We ran DFT (r2SCAN) on Sc5Rh4Si6 in Immm and found that its L* (CIELAB colour) is 73, its color coordinate a* is -2, its b* is -3 and its chroma in the CIE L*a*b* colour space is 3. When Cs7SrPd4I24 in Fmm2 is calculated with HSEsol, the site magnetic moment (max.) is 0.16 μB and the volume magnetization μ0M is 0.01 T. When Y2MgS4 in Cmc21 is calculated with DFT (r2SCAN), the minimum magnesium–sulfur bond distance d_min is 2.54 Å and the minimum yttrium–sulfur bond distance d_min is 2.70 Å. We ran DFT (r2SCAN) on BaAgB9O15 in R3c and found that its bulk modulus (K) is 58.4 GPa. When Ca2La4CoNi3 in Cm (+1% biaxial strain in the (001) plane) is calculated with DFT-PBEsol (remark: without LO-TO splitting), the highest Γ-point phonon frequency is 166 cm-1. We ran DFT (r2SCAN) on Pd2PtAg in Cmmm and found that its Pd 4d partial density of states at the Fermi level per eV per Pd atom is 1.20, its Pt 5d partial density of states at the Fermi level per eV per Pt atom is 1.31 and its Ag 4d partial density of states at the Fermi level per eV per Ag atom is 0.069. We ran DFT (r2SCAN) on EuMnOsP2 in I-4m2 and found that its Eu 5d partial density of states at the Fermi level per eV per Eu atom is 0.43, its Eu 4f partial density of states at the Fermi level per eV per Eu atom is 0.53, its Mn 3d partial density of states at the Fermi level per eV per Mn atom is 0.51, its Os 5d partial density of states at the Fermi level per eV per Os atom is 0.51 and its P 3p partial density of states at the Fermi level per eV per P atom is 0.22. We ran PBEsol+D3(BJ) on Ga2Al2PAs3 in P3m1 and found that its calculated lowest direct band-gap energy E_dir is 1.179 eV. When LuIn2Al in P4/mmm is calculated with vdW-DF2, the bulk modulus is 43 GPa. When CePt4B in P6/mmm is calculated with DFT (r2SCAN), the E_coh is 6.33 eV atom⁻¹ and the density ρ is 15.61 g/cm³. We ran PBEsol+DMFT on La2Mo2C3 in C2/m (-1.5% biaxial strain in the (100) plane) and found that its largest paramagnetic-state d-shell local moment at long times is 0.054 μB, its largest instantaneous d-electron local moment is 1.733 μB and its effective mass enhancement is 1.052. We ran DFT (r2SCAN) on the (110) surface of Cd4OS3 in Pmn21 (ending in CdO over Cd) and found that its average surface stress (fxx + fyy)/2 (positive in tension) is -0.3 N/m. We ran r2SCAN+rVV10 shifted to the HSE06 gap on C4H6S4 in P21/c and found that its refractive index (589 nm, nearly ⊥ bc plane) is 2.23, its refractive index at 589 nm at 4° to the c axis is 2.42 and its refractive index at 589 nm for light polarized along b is 3.10. When a random alloy of SrV0.25Ge0.75O3 in Pm-3m is calculated with r2SCAN+U, the ΔEf is -2.64 eV atom⁻¹. We ran r2SCAN + SOC on silicon monoselenide in Cmc21 (remark: The undoped crystal's own electrons and holes change the coefficient by 10 μV/K or more up to 10¹⁸ per cm³ at 600 K and up to 10¹⁹ at 900 K, and the second set's often at heavier doping and lower temperature too. Those values, of which some even have their sign reversed, hang on the gap, and on giving electrons and holes the same relaxation time. r2SCAN usually makes a gap too narrow. HSE06 gives these bands a gap of 1.01 eV) and found that its undoped thermopower S at 300 K with relaxation time inversely proportional to the DOS is -864 μV K⁻¹, its undoped thermopower S at 600 K with relaxation time inversely proportional to the DOS is -406 μV K⁻¹ and its undoped thermopower S at 900 K with relaxation time inversely proportional to the DOS is -266 μV K⁻¹. When RhPd5Zn6 in Cmmm is calculated with DFT (r2SCAN), the average Rh Bader charge is -0.54 e, the average Pd Bader charge is -0.46 e and the average Zn Bader charge is 0.48 e.